Simulation summary

Q: What does r²SCAN give for hexagonal URe2 (ε = +3% along [0001], all other strain components zero) (remark: doubtful)?
A: The strain energy is 15.73 meV atom⁻¹.

Q: What does r²SCAN give for BaCa3Sr4Cd8 [R3m] (remark: doubtful: the cell and its end members may not have kept one structure)?
A: The E_mix (ref. BaSrCd2 and CaSrCd2, both R3m) is -2.802 meV atom⁻¹.

Task: estimate the r²SCAN result for Sc3HfC2Sb2(11-20) [P3m1] (6.7 Å thick film).
Answer: surface IP 3.57 eV

Task: estimate the r²SCAN result for CaMg2In2 [I4/mmm].
Answer: wavelength of the dip in R(λ) 490 nm and dip reflectivity R_dip 49 %